First-principles data

crystal	space group	theory	result
La2Au2SnSi	P3m1, no. 156	r²SCAN	ρ × λ (worst axis) 143 ×10⁻¹⁶ Ω m²
Y4GaAsSe2	P2/m, no. 10	r²SCAN	ρ × λ (worst axis) 54.4 ×10⁻¹⁶ Ω m²
Nb3Rh4Cu	Pmma, no. 51	r²SCAN	ρ × λ (worst axis) 18.9 ×10⁻¹⁶ Ω m²
Y2AgAu3Ga4	P-4m2, no. 115	r²SCAN	ρ × λ (worst axis) 15.6 ×10⁻¹⁶ Ω m²
Fe2NiB2	P4/mbm	r²SCAN	ρ × λ (worst axis) 13.9 ×10⁻¹⁶ Ω m²; current spin polarisation P 56 %
La2Ir3AuSn4	P-4m2	r²SCAN	ρ × λ (worst axis) 66.3 ×10⁻¹⁶ Ω m²
NiCu3Al4	P4/mmm, no. 123	r²SCAN	ρ × λ (worst axis) 14.6 ×10⁻¹⁶ Ω m²
CaMgAu2Al	I-4m2	r²SCAN	ρ × λ (worst axis) 16.2 ×10⁻¹⁶ Ω m²